DFT results

Formula; Symmetry; Method; Wavenumber of the highest-lying longitudinal polar phonon [cm-1]
LiGaRh4O8; F-43m, #216; r2SCAN; 637
1:2 ordered perovskite Ba3CaNb2O9; -; r2SCAN; 820
DyBi2O4I; P4/mmm, #123; r2SCAN; 518
brownmillerite Sr2Fe2O5; Ima2, #46; r2SCAN+U and HSE06; 715